[PET-MAD-S 1.6 (machine-learned potential)] HfAuIn (space group P4/nmm): energy relative to the F-43m structure = 117.6 meV/atom